Within r²SCAN with hybrid band edges, amorphous Sc0.9Al0.1O1.5 on monolayer WSe2 (remark: a learned potential made the glass; this method failed its lab check) is found to have a conduction band discontinuity (Sc0.9Al0.1O1.5 minus WSe2) of 2.127 eV and a valence band discontinuity (barrier for holes from WSe2 into Sc0.9Al0.1O1.5) of 2.07 eV.